DFT-r2SCAN predicts that CrFeNi8 in No. 85 (2 + 2 superlattice) has a density of states within about 0.4 eV of the Fermi level of 1.063 states/eV per atom, a spin polarisation near the Fermi level of -41.14 % and a largest spin moment on one atom of 3.125 μB.
r2SCAN+rVV10 gives Na4BiSb3Te8 in No. 166 a volume of 31.4 Å³/atom.
DFT-HSE06 predicts that Na2MgSn2Se6 in No. 12 has a calculated band gap of 1.61 eV.
LC-ωPBE gives substitutional S on the O site (5-fold site) in orthorhombic KNbO3 (16.7% S) a calculated widest gap near the Fermi level of 7.277 eV and a calculated gap between filled and empty levels of 7.277 eV.
DFT-r2SCAN gives Ba2SrCaPd in No. 123 an interband ε2 (3 eV) of 5.5 and an interband ε2 (5 eV) of 2.0.
r2SCAN+U shifted to the HSE06 gap gives Ba4MgU3O12 in No. 12 a refractive index at long wavelengths of 2.06, an electronic permittivity of 4.23, a refractive index at 589 nm of 2.12, a birefringence at long wavelengths of 0.066, a birefringence at 589 nm of 0.050 and an onset of direct absorption at 1 per μm of 1.79 eV.
DFT-r2SCAN predicts that CaLaNi17 in No. 160 has a states at the Fermi level per eV per atom of its element (Ca 3d) of 0.12, a states at the Fermi level per eV per atom of its element (La 5d) of 0.22, a states at the Fermi level per eV per atom of its element (La 4f) of 0.038 and a states at the Fermi level per eV per atom of its element (Ni 3d) of 0.95.
r2SCAN+U shifted to the HSE06 gap predicts that hematophanite (Pb4Fe3O8Cl) has a refractive index at long wavelengths of 2.44, an electronic permittivity of 5.94, a refractive index at 589 nm of 2.57, a birefringence at long wavelengths of 0.022, a birefringence at 589 nm of 0.028 and a Abbe number of 13.